Calculated properties

* Cr4AlB4 (Immm): r²SCAN net magnetization 0.0 μB/atom
* Hf5Si3 on AlGaN2(0001): r²SCAN interface energy per unit area 0.40 J/m2
* (110)-oriented Y3RhPd2InSn2 surface (Amm2), 7.1 Å film: vdW-DF3-opt2 theoretical band gap Eg 0.0 eV
* Rh2TiAl (Fm-3m): r²SCAN mean Rh Bader volume 20.4 Å^3, mean Ti Bader volume 8.9 Å^3, mean Al Bader volume 6.3 Å^3
* amorphous SiC0.37 (ρ = 2.516 g/cm³): r2SCAN+rVV10 (remark: a learned potential made the glass) elastic modulus (E) 163.565 GPa, bond length averaged over all bonds 2.130 Å, per-atom formation energy 0.260 eV atom⁻¹, p -3.939 GPa
* (010)-oriented SrLaGaS4 surface (P21/m), top layer S, then SrLaGaS2: r2SCAN+rVV10 surface energy σ 0.5 J/m2
* SrGe3S4 (Pm): r²SCAN wavenumber of the highest-lying longitudinal polar phonon 361 1/cm
* FePd2 (Immm): r²SCAN (remark: metallic, and in good metals electrons carry most of the heat) bulk-to-shear modulus ratio 3.92, speed of longitudinal sound waves 4.73 km/s, S-wave velocity VS 2.06 km/s, mean acoustic wave velocity 2.33 km/s, θD 286 K, κph,min 0.84 W/(m·K)
* C12H20N2O2 (C2/c): r2SCAN+rVV10 mh* (5° from c) 15 m0
* LaGaSe2 (P21): MACE-MPA-0 (machine-learned potential) lowest zone-centre optic mode frequency (negative when imaginary) 49.58 1/cm
* V2Te3 (C2/m): r2SCAN+rVV10 electron effective mass along b 2.0 m0, me* at 5° from the ab-plane normal 5.8 m0, electron effective mass at 5° from the a axis 17 m0
* amorphous Hf56La44 oxynitride with 24% N: r2SCAN+rVV10 (remark: a learned potential made the glass) mass density 7.998 g/cm³, elastic modulus (E) 107.099 GPa, mean coordination of the cations 6.137, bond length averaged over all bonds 2.291 Å, per-atom formation energy -3.223 eV atom⁻¹
* CdSnAsP (Cc): r2SCAN+rVV10 enthalpy of formation -0.2 eV atom⁻¹
* TmNi4As2 (P42/mnm): r²SCAN distance between the nearest nickel and arsenic atoms 2.37 Å, distance between the nearest thulium and arsenic atoms 2.85 Å
* K2MoO2(PO4) (Fmm2): r2SCAN+U cell volume per atom 14 Å³ per atom
* YNi2Si2 (P4/nmm): r²SCAN imaginary part of the interband dielectric function at 3 eV 10, imaginary part of the interband dielectric function at 5 eV 8.2
* LaZr3F15 (R3m): r²SCAN position of the strongest Raman peak 649 1/cm, percent area of the most intense Raman band 29, scattering efficiency of the strongest Raman line 17 ×10⁻⁹ per cm per sr, total Raman scattering efficiency 59 ×10⁻⁹ per cm per sr, average electronic permittivity εel 2.44
* Y2Sn5 (Pmmn): r²SCAN R(450 nm) 55 %, R(550 nm) 60 %, R(633 nm) 62 %, R(650 nm) 63 %
* RuRh2Pd (R-3m): r²SCAN principal EFG component Vzz at the Ru site 1.78 ×10²¹ V/m², EFG asymmetry parameter η at the Ru site 0.00, magnitude of CQ(Ru) 19.8 MHz, maximum ruthenium nuclear quadrupole resonance (NQR) frequency 5.95 MHz, principal EFG component Vzz at the Rh site 1.81 ×10²¹ V/m², EFG asymmetry parameter η at the Rh site 0.00
* FeRhAu (Cmcm): r²SCAN R(450 nm) 57 %, R(550 nm) 60 %, R(633 nm) 61 %, R(650 nm) 61 %
* BaSr3O8 (Immm): r²SCAN cell volume per atom 15 Å³ per atom
* MoRu6Co3 (P3m1), +1% biaxial strain in the (10-10) plane: HSE net magnetization 0.7 μB/atom
* amorphous La16.9Nb14.2Zr2.7O66.2: r²SCAN (remark: a learned potential made the glass) static dielectric constant 24.3
* (21-30)-oriented Hf3Ta2Si3B surface (P63/mcm): r²SCAN surface energy σ 2.4 J/m2